First-principles data

crystal & space group & theory & result \\
\hline
edgarbaileyite (Hg$_6$Si$_2$O$_7$) & - & r2SCAN+rVV10 & cell volume V 496.5 Å³; number of formula units Z 2 \\
Pb$_2$SnTi$_3$O$_9$ & No. 123 & GGA-PBEsol & cell volume V 179.8 Å³; number of atoms in the cell 15; volume per atom 11.99 Å³ \\
In3GeO6 & R-3 & r²SCAN & cell volume V (hexagonal axes, Z = 6) 765.0 Å³; volume per atom 12.75 Å³ \\
Hf2RuSi2 & Immm & r2SCAN+rVV10 & cell volume V (Z = 2) 161.0 Å³ \\